α-CsReO4, external pressure of 8 GPa; GGA-PBEsol (remark: doubtful); mean distance to the nearest neighbour 1.901 Å
VPt2Pd6 (100) [Fmmm], thickness t = 7.7 Å; r2SCAN meta-GGA; mean distance to the nearest neighbour 2.564 Å; distance between the film's outermost nuclei 5.922 Å; shortest distance between two atoms 2.493 Å